* monoclinic Ge2TeS2 (space group No. 9): r2SCAN+rVV10 44 component of the elastic stiffness tensor in Voigt notation 7.2 GPa, 55 component of the elastic stiffness tensor in Voigt notation 8.4 GPa, 66 component of the elastic stiffness tensor in Voigt notation 13.8 GPa, 15 component of the elastic stiffness tensor in Voigt notation -0.9 GPa, 25 component of the elastic stiffness tensor in Voigt notation -0.7 GPa, 35 component of the elastic stiffness tensor in Voigt notation -1.1 GPa
* C15 HfW2 (space group Fd-3m): r²SCAN electronic DOS at the Fermi energy 0.36 per eV per atom
* monoclinic PdNi4Fe (space group No. 12): r²SCAN net spin moment 1.05 μB per atom
* monoclinic GaYI4 (space group No. 12), atomically thin sheet, number of layers: 3: rVV10 cleaving energy 0.25 J m-2